Calculated properties

| compound | symmetry | theory | remark | result |
|---|---|---|---|---|
| CoRuGa2 | Fm-3m | DFT (r2SCAN) | - | largest atomic magnetic moment 0.88 Bohr magnetons; magnetic polarization J 0.00 T; abs(P(E_F)) 0.00 %; min(E_non-FM) − E_FM -29 meV per magnetic atom |
| Fe₃PtC | Pm3̄m, No. 221 | DFT (r2SCAN) | - | largest atomic magnetic moment 2.66 Bohr magnetons; magnetic polarization J 1.77 T; abs(P(E_F)) 59 %; min(E_non-FM) − E_FM 22 meV per magnetic atom |
| Fe₅AgSe₂ | P4mm, No. 99 | r²SCAN+rVV10 | the magnetic order is undecided | largest atomic magnetic moment 3.47 Bohr magnetons; magnetic polarization J 0.66 T; abs(P(E_F)) 23 %; min(E_non-FM) − E_FM -2 meV per magnetic atom |
| Cu₂ZnTi₂Ta₂O₁₂ | Pnnn, No. 48 | r²SCAN+U | - | largest atomic magnetic moment 0.70 Bohr magnetons; magnetic polarization J 0.00 T; min(E_non-FM) − E_FM -5 meV per magnetic atom |
| normandite (NaCaMnTiSi₂O₈F) | - | r²SCAN+U | - | largest atomic magnetic moment 4.23 Bohr magnetons; magnetic polarization J 0.00 T; min(E_non-FM) − E_FM -2 meV per magnetic atom |
| Mn₃GeC | Cmcm, No. 63 | DFT (r2SCAN) | - | largest atomic magnetic moment 2.78 Bohr magnetons; magnetic polarization J 0.00 T; abs(P(E_F)) 0.00 %; min(E_non-FM) − E_FM -21.6 meV per magnetic atom |
| V2MnFe5 | P4/mmm | DFT (r2SCAN) | - | largest atomic magnetic moment 2.98 Bohr magnetons; magnetic polarization J 1.27 T; abs(P(E_F)) 17 % |
| Mn₇(PO₄)₆ | P1̄, No. 2 | DFT (r2SCAN) | - | largest atomic magnetic moment 4.26 Bohr magnetons; magnetic polarization J 0.00 T; min(E_non-FM) − E_FM -4 meV per magnetic atom |